DFT results

Crystal; Symmetry; Case; Method; Remark; Result
beta-silicon nitride; -; P_Si-C_Si complex; r2SCAN; "C_Si–P_Si(-5) can rearrange into a lower defect; C_Si–P_Si(-5) has rearranged away from the named sites; the host may rearrange around C_Si–P_Si(-5); C_Si–P_Si(-5) may not be converged; some electrons of C_Si–P_Si(-5) may be the host's own"; (−3/−5) defect level above the top of the valence band 4.63 eV
V2Mo2O11; R-3m; -; HSE06 + SOC; -; thermopower S (undoped, T = 900 K) -620 μV/K
Cr1 O6 Y2; I-42m; -; r2SCAN shifted to the HSE06 gap; -; "refractive index in the long-wavelength limit 2.09; electronic dielectric constant 4.38; n at 589 nm 2.17; optical birefringence (λ → ∞) 0.022; Δn at 589 nm 0.028; Abbe number 18"
Ba1 In2 Sn6; Immm; -; r2SCAN; -; maximum ρλ over the transport axes 36.7 ×10⁻¹⁶ Ω m²
Al1 Co1 Lu1 Ni1 Zr1; Pmm2; -; r2SCAN; -; average DOS within approximately ±0.4 eV of the Fermi level 0.821 states/eV per atom
double perovskite Sr₂MgUO₆; -; -; r2SCAN; -; highest polar longitudinal optical phonon frequency 689 cm^-1
Mg6 Pb2 Si1; Immm; -; r2SCAN; -; total magnetic moment per atom 0.00 μ_B/atom
C₈H₁₀Br₂MnN₄O₂; C2/c; -; HSE06; -; "electronic dielectric constant 3.04; refractive index 1.74; birefringence 0.121; below-bandgap Fresnel reflectance 0.073; electronic polarizability α_e 29.0 Å³ per formula unit"
Ba7SrTi8O24; I4mm; (100) surface, ending in Ba7SrO8 over Ti8O16, from the bulk band edges; r2SCAN; -; E_vac − E_CBM 0.79 eV
R-3m CaCN₂(01-12)/I4/mmm Ba₂SnO₄(001) heterostructure; -; -; r2SCAN+rVV10 with HSE06 band edges; -; "VBO (CaCN₂ − Ba₂SnO₄) 0.51 eV; CBO (CaCN₂ − Ba₂SnO₄) 0.94 eV"
P2 S6 Sr2; P2₁/c; N_S, Wyckoff position 4e (0.09, 0.2, 0.94), at the chemical potential limit most favorable to the defect; r2SCAN with HSE06 band edges; -; "ΔE_f(q = +1) with the Fermi energy at the VBM 1.87 eV; ΔE_f(q = 0) with the Fermi energy at the VBM 2.52 eV; ΔE_f(q = -1) with the Fermi energy at the VBM 3.79 eV"
In7 Pd2 Sc1; I4/mmm; -; r2SCAN; -; "magnitude of C_Q(Pd) 19.7 MHz; highest Pd NQR frequency 5.91 MHz"
B6 O12 Te1 Zn4(1 1 0) slab; I-43m; terminated by a half-occupied layer of B, with 2 O beneath; r2SCAN; -; "E_SS − E_V (filled surface states) 0.46 eV; energy of the lowest unoccupied surface state below the CBM 0.92 eV; direction-averaged surface stress (tensile positive) 0.4 N/m"
Ge1 La8 Sb5; I-4; -; r2SCAN+rVV10; -; "La-5d N(E_F) per eV per La atom 1.53; La-4f N(E_F) per eV per La atom 0.14; Ge-4s N(E_F) per eV per Ge atom 0.010; Ge-4p N(E_F) per eV per Ge atom 0.24; Sb-5s N(E_F) per eV per Sb atom 0.010; Sb-5p N(E_F) per eV per Sb atom 0.15"
In1 Lu1 Rh1; Pnma; -; r2SCAN; -; "stiffness coefficient c11 146 GPa; stiffness coefficient c12 95.5 GPa; stiffness coefficient c13 78.0 GPa; stiffness coefficient c22 126 GPa; stiffness coefficient c23 123 GPa; stiffness coefficient c33 157 GPa"
As1 S2 Y4; C2/m; -; r2SCAN; -; "S 3p PDOS per atom integrated over occupied states 4.6; centroid of the occupied S 3p PDOS (E_F = 0) -5.16 eV"